Calculated properties

## Ga2AsSb (space group P1)
BEEF-vdW results
calculated gap between filled and empty levels: 0.150 eV

## Ga<sub>7</sub>N<sub>4</sub>P<sub>3</sub> (space group #8), As substitutional on N (site 2 of 4), 1 in 12
HSE12s results
calculated gap between filled and empty levels: 0.000 eV

## Ga5N2PAs2 (space group R3m), Si substituting for As (site 2 of 2), 1 in 8
r2SCAN results
calculated gap between filled and empty levels: 0.000 eV

## Hf<sub>3</sub>SnO<sub>8</sub> (space group #3), vanadium substitutional on Hf (site 1 of 3), 1 in 6
HSE06 results
calculated gap between filled and empty levels: 2.958 eV
net spin moment of the cell: 1 μB
largest spin moment on one atom: 0.978 μB

## La<sub>6</sub>P<sub>3</sub>As<sub>2</sub>Bi (space group #2), neutral native As interstitial, 36-atom cell
vdW-DF3-opt1 results
calculated gap between filled and empty levels: 0.000 eV

## LiBeSb (space group #36), Cd substitutional on Li, 1 in 8
HSE06 results
calculated gap between filled and empty levels: 0.000 eV

## CrBO<sub>4</sub> (space group #82), neutral native B interstitial, 30-atom cell
HSE06 results
calculated gap between filled and empty levels: 1.320 eV
net spin moment of the cell: 8 μB
largest spin moment on one atom: 2.946 μB

## Ga<sub>4</sub>P<sub>3</sub>As (space group #6), neutral native As interstitial, 32-atom cell
r2SCAN+rVV10 results
calculated gap between filled and empty levels: 0.060 eV

## α-quartz GeO<sub>2</sub> (space group #152), Ir substitutional on Ge, 1 in 9
PBEsol results
calculated gap between filled and empty levels: 0.645 eV

## pseudo-hollandite TlCr<sub>5</sub>Se<sub>8</sub>, neutral vacancy on the Se sublattice (site 4 of 4), 28-atom cell
PBEsol results
remark: doubtful: it relaxed to a cell whose proportions differ from the given one's by over 8%
calculated gap between filled and empty levels: 0.000 eV

## In2Al6AsSb7 (space group P3m1), neutral Sb vacancy (site 5 of 7), 48-atom cell
r2SCAN results
calculated gap between filled and empty levels: 0.000 eV

## cubic La<sub>2</sub>O<sub>3</sub>, Sr substitutional on La (site 1 of 2), 1 in 16
DD-PBE0 results
calculated gap between filled and empty levels: 0.000 eV